DFT results

When CaY (R$\bar{3}$m, #166) is calculated with DFT-r2SCAN, the R at λ = 450 nm is 54 %, the R at λ = 550 nm is 59 %, the R at λ = 633 nm is 63 % and the R at λ = 650 nm is 63 %. When Cu$_4$Zn$_5$Ga (C2/m, #12) is calculated with DFT-r2SCAN, the R at λ = 450 nm is 64 %, the R at λ = 550 nm is 73 %, the R at λ = 633 nm is 76 % and the R at λ = 650 nm is 77 %.